Computed values

When tetragonal Rb2TlRuCl6 [I4/m] is calculated with r2SCAN+rVV10, the Bader partial charge averaged over Rb sites is 0.88 e, the Bader partial charge averaged over Tl sites is 0.77 e, the Bader partial charge averaged over Ru sites is 1.21 e and the Bader partial charge averaged over Cl sites is -0.62 e.
When orthorhombic Mg3Mo [Cmcm] is calculated with r2SCAN meta-GGA, the volume per atom is 19.4 Å³/atom.
We ran r2SCAN+rVV10 on orthorhombic K2NiAs2 [Cmcm] and found that its average phonon frequency of the K atoms is 112 1/cm, its average phonon frequency of the Ni atoms is 166 1/cm and its average phonon frequency of the As atoms is 146 1/cm.
When HfZrO4 [P2/c] is calculated with GGA-PBEsol, the elastic Debye temperature θ_D is 358.7 K.
We ran r2SCAN meta-GGA on orthorhombic ScCuGa2 [Cmcm] and found that its small-sphere absorption in water over the 400–700 nm range is 15 μm²/μm³ and its small-sphere absorption in water over the 700–1350 nm range is 5.4 μm²/μm³.
When orthorhombic Mn3Ni5 [Cmmm] is calculated with r2SCAN meta-GGA, the formation energy is -0.22 eV/atom.
We ran r2SCAN meta-GGA on cubic Lu2Ni21B6 [Fm-3m] and found that its EFG V_zz (Lu) is 0.00 ×10²¹ V/m², its EFG V_zz (B) is 0.21 ×10²¹ V/m², its electric field gradient asymmetry η at the boron nucleus is 0.00, its magnitude of the B quadrupole coupling constant is 0.205 MHz and its position of the highest-frequency peak in the boron NQR spectrum is 0.102 MHz.
When the (112) surface of In2S3 [I41md] is calculated with r2SCAN+rVV10 (remark: perhaps lowered by a distortion), the specific surface energy is 0.53 J/m^2.
We ran SevenNet-0 (machine-learned potential) on trigonal Sr3Bi2 [P-3m1] and found that its lowest optical-branch frequency at the BZ center (negative for an imaginary mode) is 42.41 1/cm.
We ran r2SCAN+rVV10 on a MoSeS/PtTeS van der Waals heterostructure and found that its binding energy between the layers is 16.5 meV/Å^2, its d_int is 3.28 Å and its potential step due to the interface dipole is -0.110 eV.
We ran r2SCAN meta-GGA on tetragonal LaIr2GaSi [I4mm] and found that its EFG V_zz (La) is -13.2 ×10²¹ V/m², its electric field gradient asymmetry η at the lanthanum nucleus is 0.00, its magnitude of the La quadrupole coupling constant is 66.0 MHz, its position of the highest-frequency peak in the lanthanum NQR spectrum is 14.1 MHz, its EFG V_zz (Ga) is 1.30 ×10²¹ V/m² and its electric field gradient asymmetry η at the gallium nucleus is 0.00.
When ML phosphorene/Pb (100) is calculated with r2SCAN+rVV10, the work of separation without relaxation is 0.450 J/m^2, the interlayer spacing at the contact is 3.193 Å, the contact work function is 3.962 eV and the ΔE_vac on adding the sheet is 0.458 eV.
When Cu2Ta4O11 [R-3c] is calculated with r2SCAN+U, the volume per atom is 12.0 Å³/atom.
We ran r2SCAN meta-GGA on tetragonal FeIr3 [I4/mmm] and found that its D(E_F) with spin-orbit interaction is 0.64 per eV per atom and its cohesion energy calculated with SO coupling is 6.04 eV/atom.
We ran r2SCAN+U and HSE06 on tetragonal CuFeTeO6 [P42nm] (remark: signs depend on the cell's orientation) and found that its piezoelectric strain tensor component d15 is -2.1 pC/N, its piezoelectric strain tensor component d31 is -0.1 pC/N and its piezoelectric strain tensor component d33 is 0.4 pC/N.
When Ca3IrSi3 [Cmcm] is calculated with r2SCAN with the coupling to phonons, the linear specific heat coefficient at the r2SCAN level is 9.38 mJ/(mol K²).
We ran SOGGA11 on rhombohedral Cd2Be2S3Se [R3m] and found that its theoretical band-gap energy is 1.86 eV.
When tetragonal CuIn2PSe2 [I-4m2] is calculated with BLYP+SOC, the Hill shear modulus is 23.30 GPa, the VRH Young's modulus is 59.61 GPa, the elastic stiffness constant C11 is 82.45 GPa, the elastic stiffness constant C12 is 18.93 GPa, the elastic stiffness constant C13 is 34.72 GPa and the elastic stiffness constant C33 is 63.77 GPa.
We ran r2SCAN meta-GGA on tetragonal Ti2PtGa [P4/mmm] and found that its 3d-projected electron count per Ti site in the occupied bands is 2.9, its occupied Ti 3d band centre relative to E_F is -2.04 eV, its 5d-projected electron count per Pt site in the occupied bands is 8.9, its occupied Pt 5d band centre relative to E_F is -4.18 eV, its 4s-projected electron count per Ga site in the occupied bands is 1.2 and its occupied Ga 4s band centre relative to E_F is -7.22 eV.
When SrF2 (110)/InP (100), lattice match 4 is calculated with r2SCAN+rVV10, the W_sep is 0.649 J/m^2, the shortest distance across the interface is 2.29 Å and the interface dipole potential step ΔV is -1.70 eV.
We ran r2SCAN meta-GGA on orthorhombic SrPt5Ge3 [Cmcm] and found that its small-sphere absorption in water over the 400–700 nm range is 17 μm²/μm³ and its small-sphere absorption in water over the 700–1350 nm range is 5.6 μm²/μm³.
When Y4PdGe8 [Pmm2] is calculated with r2SCAN meta-GGA, the 4p-projected electron count per Ge site in the occupied bands is 2.8 and the occupied Ge 4p band centre relative to E_F is -2.77 eV.
We ran r2SCAN meta-GGA on tetragonal Nb2Pd9Bi [P4/mmm] and found that its Bader partial charge averaged over Nb sites is 1.51 e, its Bader partial charge averaged over Pd sites is -0.38 e and its Bader partial charge averaged over Bi sites is 0.39 e.
We ran r2SCAN with HSE06 band edges on Se-site As in hexagonal Zr2N2Se [P63/mmc] (defect formation energy minimized over growth conditions) and found that its charge-state +1 formation energy (E_F at the VB maximum) is 0.64 eV, its charge-state 0 formation energy (E_F at the VB maximum) is 0.66 eV and its charge-state -1 formation energy (E_F at the VB maximum) is 1.09 eV.